Computed values

CdAuCuO [No. 51] | DFT-r2SCAN | mean atomic volume 16.0 Å3/atom